Calculated properties

Task: estimate the r²SCAN+D3(BJ) result for C<sub>6</sub>H<sub>9</sub>InF<sub>3</sub>NO in P2<sub>1</sub>/c (remark: doubtful: two programs disagree under rVV10).
Answer: unit-cell parameter b 8.703 Å and cell angle beta (conventional cell) 91.81 deg